formula	space group	case	method	result
Cs2Li2ThTe4	C2/m	at 300 K	r²SCAN+rVV10	cubic-to-harmonic force ratio in percent at classical thermal displacements 24; four-phonon share of heat-carrying phonon scattering in per cent 11; percentage of lattice thermal conductivity from wave-like tunnelling 5
Ti₈GeSi₇	P1̄	T = 300 K	r2SCAN	cubic-to-harmonic force ratio in percent at classical thermal displacements 13; four-phonon share of heat-carrying phonon scattering in per cent 1
Sr₃PbNiO₆	R3̄c	T = 600 K	r²SCAN+U	cubic-to-harmonic force ratio in percent at classical thermal displacements 23; four-phonon share of heat-carrying phonon scattering in per cent 8; percentage of lattice thermal conductivity from wave-like tunnelling 22
MnGeSe₃	R3̄	T = 600 K	r²SCAN+rVV10	cubic-to-harmonic force ratio in percent at classical thermal displacements 28; four-phonon share of heat-carrying phonon scattering in per cent 13; percentage of lattice thermal conductivity from wave-like tunnelling 10
Na₃Mg₂UTe₆	C2/m	T = 300 K	r²SCAN+rVV10	cubic-to-harmonic force ratio in percent at classical thermal displacements 23; four-phonon share of heat-carrying phonon scattering in per cent 10; percentage of lattice thermal conductivity from wave-like tunnelling 13
K3NpO4(OH)2·2H2O	P21/c	at 300 K	r2SCAN	cubic-to-harmonic force ratio in percent at classical thermal displacements 19
Ba8Te4Se3S	R-3m	at 300 K	r²SCAN+rVV10	cubic-to-harmonic force ratio in percent at classical thermal displacements 20; four-phonon share of heat-carrying phonon scattering in per cent 10
WMoTe₂Se₂	P6̄m2	T = 300 K	r²SCAN+rVV10	cubic-to-harmonic force ratio in percent at classical thermal displacements 13; four-phonon share of heat-carrying phonon scattering in per cent 3; percentage of lattice thermal conductivity from wave-like tunnelling 0.00
NdHO	P4/nmm	T = 300 K	r2SCAN	cubic-to-harmonic force ratio in percent at classical thermal displacements 18; four-phonon share of heat-carrying phonon scattering in per cent 4; percentage of lattice thermal conductivity from wave-like tunnelling 3
Y₃Mg₂TiS₈	R3̄m	T = 600 K	r2SCAN	cubic-to-harmonic force ratio in percent at classical thermal displacements 27; four-phonon share of heat-carrying phonon scattering in per cent 12; percentage of lattice thermal conductivity from wave-like tunnelling 9
CaPd(CO3)2	R-3	at 300 K	r2SCAN	cubic-to-harmonic force ratio in percent at classical thermal displacements 14; four-phonon share of heat-carrying phonon scattering in per cent 15; percentage of lattice thermal conductivity from wave-like tunnelling 5
YbPO₄	I4₁/a	T = 300 K	r2SCAN	cubic-to-harmonic force ratio in percent at classical thermal displacements 13; four-phonon share of heat-carrying phonon scattering in per cent 3; percentage of lattice thermal conductivity from wave-like tunnelling 3